CdHgSeTe [Pmm2] by PET-OMAD-S (machine-learned potential) => volume of the conventional unit cell 125.6 Å³, number of formula units Z 1
Ti2Ag [I4/mmm] by DFT-LDA => volume of the conventional unit cell (Z = 2) 96.15 Å³
Hf3CN2 [P-62m] by TM => volume of the conventional unit cell 72.71 Å³, number of formula units Z 1
WC-type zirconium monotelluride by DFT-LDA => volume of the conventional unit cell 46.22 Å³, number of formula units Z 1
CuPtZr2 [Fm-3m] by DFT (r2SCAN) => volume of the conventional unit cell (Z = 4) 288.5 Å³
GeSi9 [R3m] by DFT (PBE) => volume of the conventional unit cell (hexagonal axes, 30 atoms) 621.6 Å³
PoO2 [Fm-3m] by DFT (r2SCAN) => volume of the conventional unit cell 162.1 Å³, number of atoms in the cell 12, volume per atom 13.51 Å³
Zn2Cu8Si [C2/m] by DFT (r2SCAN) => volume of the conventional unit cell (Z = 2) 260.7 Å³, volume per atom 11.85 Å³
HfWCAl [R3m] by MACE-MPA-0 (machine-learned potential) => volume of the conventional unit cell (hexagonal axes) 180.2 Å³, number of atoms in the cell 12
Hf2RuAu6 [C2/m] by DFT (r2SCAN) => volume of the conventional unit cell (18 atoms) 315.2 Å³, volume per atom 17.51 Å³
LuNaO2 [P6_3/mmc] by PET-MAD-S 1.6 (machine-learned potential) => volume of the conventional unit cell 105.5 Å³, number of atoms in the cell 8
CdZnSeS [R3m] by SevenNet-l3i5+D3(BJ) (machine-learned potential) => volume of the conventional unit cell (hexagonal axes) 285.9 Å³, number of formula units Z 3, volume per atom 23.83 Å³
copper monotelluride [P4_2/mnm] by SevenNet-0 (machine-learned potential) => volume of the conventional unit cell (8 atoms) 203.8 Å³
tetragonal YC2 [I4/mmm] by DFT (r2SCAN) => volume of the conventional unit cell 83.58 Å³, number of formula units Z 2
titanium tetrachloride [P2/c] by SevenNet-0+D3(BJ) (machine-learned potential) => volume of the conventional unit cell (10 atoms) 242.8 Å³
aluminum hydride [Immm] by rev-vdW-DF2 => volume of the conventional unit cell 72.52 Å³, number of formula units Z 2
SnSi5C2 [Pmm2] by vdW-DF-cx => volume of the conventional unit cell 119.5 Å³, number of formula units Z 1
AlCu6Ti5 [Immm] by DFT (r2SCAN) => volume of the conventional unit cell 336.9 Å³, number of formula units Z 2, volume per atom 14.04 Å³
NaB3N [P-3m1] by DFT (r2SCAN) => volume of the conventional unit cell 92.40 Å³, number of atoms in the cell 10
InNiBaO4 [P-1] by r2SCAN+U => volume of the conventional unit cell (42 atoms) 570.4 Å³, volume per atom 13.58 Å³
YBiB2O6 [R-3] by DFT (r2SCAN) => volume of the conventional unit cell (hexagonal axes) 373.2 Å³, number of atoms in the cell 30, volume per atom 12.44 Å³
PdSe2 [Pbca] by optB86b-vdW => volume of the conventional unit cell (12 atoms) 241.1 Å³
AlNaS2 [P-3m1] by DFT (r2SCAN) => volume of the conventional unit cell (4 atoms) 71.80 Å³, volume per atom 17.95 Å³
WTiCV [R3m] by DFT (PBE) => volume of the conventional unit cell (hexagonal axes) 158.2 Å³, number of formula units Z 3, volume per atom 13.19 Å³
BaRbAs [P-62m] by SevenNet-0 (machine-learned potential) => volume of the conventional unit cell 350.1 Å³, number of formula units Z 3
GaZnBa2 [P2_1/m] by revTPSS => volume of the conventional unit cell (8 atoms) 266.9 Å³
gamma-triphosphorus pentanitride by DFT (r2SCAN) => volume of the conventional unit cell (16 atoms) 149.9 Å³
ZnIrHfMg [F-43m] by optPBE-vdW => volume of the conventional unit cell (Z = 4) 270.9 Å³
SnCa2GeSe4 [P2/m] by B3LYP => volume of the conventional unit cell 217.8 Å³, number of formula units Z 1
BeMn2 [I4/mcm] by DFT (r2SCAN) => volume of the conventional unit cell (Z = 4) 140.3 Å³
orthorhombic SnTi3 by DFT (PBEsol) => volume of the conventional unit cell (Z = 4) 276.7 Å³, volume per atom 17.30 Å³
RuMoSi [P-62m] by DFT (PBEsol) => volume of the conventional unit cell (Z = 3) 124.3 Å³, volume per atom 13.81 Å³